## monoclinic BaSi₂O₅ [C2/m]
DFT (PBEsol) results
unit cell volume (48 atoms): 543.3 Å³
volume per atom: 11.32 Å³

## tetragonal CSi₉ [I4̄]
PET-OMat-S (machine-learned potential) results
unit cell volume (Z = 2): 357.7 Å³

## orthorhombic BaCaCd₄As₄ [Cmmm]
PBEsol+D3 results
unit cell volume: 474.2 Å³
number of formula units Z: 2

## tetragonal AgLaTa₂O₇ [P4/mmm]
SevenNet-l3i5 (machine-learned potential) results
unit cell volume: 167.6 Å³
number of formula units Z: 1

## AgPAsN [C2]
DFT (r2SCAN) results
unit cell volume (Z = 4): 266.8 Å³

## orthorhombic Na₅LiTePo₂ [Imm2]
optB88-vdW results
unit cell volume (Z = 2): 588.8 Å³
volume per atom: 32.71 Å³

## Ga4AlSb5 [Cm]
PET-MAD-S 1.6 (machine-learned potential) results
unit cell volume: 580.6 Å³
number of formula units Z: 2
volume per atom: 29.03 Å³

## triclinic NaGdCl₄ [P1̄]
DFT (r2SCAN) results
unit cell volume: 308.5 Å³
number of atoms in the cell: 12

## monoclinic BiSbSe₃ [Cm]
DFT (r2SCAN) results
unit cell volume (Z = 8): 1239 Å³
volume per atom: 30.98 Å³

## tetragonal Zr₂RhAu₃ [P4mm]
DFT (r2SCAN) results
unit cell volume (Z = 1): 108.8 Å³

## trigonal Y₃Sb₂Te [P3̄m1]
TM results
unit cell volume: 173.5 Å³
number of formula units Z: 1

## monoclinic Mg₃GeO₄ [Cm]
r²SCAN+rVV10 results
unit cell volume (16 atoms): 168.9 Å³

## monoclinic CdPbAsP [Cc]
DFT (PBEsol) results
unit cell volume: 446.7 Å³
number of formula units Z: 4

## tetragonal Na₂RuF₆ [P4₂/mnm]
DFT (r2SCAN) results
unit cell volume: 248.4 Å³
number of atoms in the cell: 18
volume per atom: 13.80 Å³

## Rb2Pt [Fm-3m]
DFT (r2SCAN) results
unit cell volume: 485.3 Å³
number of formula units Z: 4

## ZrGeO4 [Cmmm]
DFT (r2SCAN) results
unit cell volume (12 atoms): 133.8 Å³

## tetragonal In₂AlAsSb₂ [I4̄m2]
PET-OMAD-S (machine-learned potential) results
unit cell volume (12 atoms): 366.4 Å³

## monoclinic HgCd₅Se₃Te₃ [Pm]
r²SCAN-L results
unit cell volume (Z = 1): 390.2 Å³
volume per atom: 32.52 Å³

## trigonal Ni₃Ga₂Al [P3̄m1]
DFT (r2SCAN) results
unit cell volume (Z = 1): 70.92 Å³

## kermesite (Sb₂OS₂)
r²SCAN+rVV10 results
unit cell volume (Z = 4): 445.2 Å³

## TiZnIn2 [P4/mmm]
WC results
unit cell volume (4 atoms): 73.08 Å³

## orthorhombic SrGeP₂ [Pna2₁]
r²SCAN+rVV10 results
unit cell volume: 396.8 Å³
number of atoms in the cell: 16

## orthorhombic Cs₂Sn₂Br₃I₃ [Pmmm]
DFT-LDA results
unit cell volume: 410.7 Å³
number of formula units Z: 1
volume per atom: 41.07 Å³

## triclinic CaNbO₃ [P1̄]
DFT (r2SCAN) results
unit cell volume (Z = 2): 130.4 Å³